(110) In1 Ir2 Sc1 surface [Fm-3m] / r2SCAN / surface formation energy: 1.77 J m⁻²
NiIr [I41/amd], (001) surface, ending in NiIr over NiIr / r2SCAN / surface formation energy: 3.18 J m⁻²
Sr2Ir3O8 [C2/m], (110) surface / r2SCAN / surface formation energy: 0.98 J m⁻²
(001) thallium metaphosphate surface [P21/c], film thickness 6.0 Å / HSE06 / surface formation energy: 0.13 J m⁻²
(0001) Nb4 O15 Ra5 surface [P-3m1] / r2SCAN / surface formation energy: 0.55 J m⁻²
(105) Ga2 Pt3 Si4 surface [I4/mmm] / r2SCAN / surface formation energy: 1.20 J m⁻²
(11-20) Cu1 Ge2 La2 Ni1 surface [P-6m2], film thickness 4.2 Å / r2SCAN / surface formation energy: 1.27 J m⁻²
BaPdZnSb2 [P4/nmm], (110) surface, 7.1 Å film / HSE03+SOC (remark: doubtful: it includes the strain energy of another functional's geometry) / surface formation energy: 0.60 J m⁻²
(01-11) Ga1 Mg12 Se16 Zn3 surface [R3m] / r2SCAN / surface formation energy: 0.64 J m⁻²
(110) alpha-zinc metaphosphate surface, O termination above ZnO / r2SCAN / surface formation energy: 0.55 J m⁻²
(111) Ca2 Pt1 Si3 surface [Fmmm] / r2SCAN / surface formation energy: 1.03 J m⁻²
(11-20) Fe1 Ni2 Pt2 surface [R3m], film thickness 6.6 Å / PBEsol / surface formation energy: 2.36 J m⁻²
Sc4SbS3 [P63/mmc], (20-23) surface / r2SCAN+rVV10 / surface formation energy: 1.14 J m⁻²
CuSn2As3 [Cc], (13-1) surface / r2SCAN / surface formation energy: 0.63 J m⁻²
(212) Sb1 Ti2 Zr1 surface [P42/mmc] / r2SCAN / surface formation energy: 1.44 J m⁻²
(100) F2 O2 Rb1 surface [C2/m], film thickness 13.3 Å / r2SCAN (remark: doubtful: it includes the strain energy of another functional's geometry) / surface formation energy: -0.05 J m⁻²